Computed values

Formula, Symmetry, Theory, Unit cell volume (hexagonal axes) [Å³], Number of formula units Z
rhombohedral AlAsNiSe, R-3m, r²SCAN+rVV10, 448.1, 6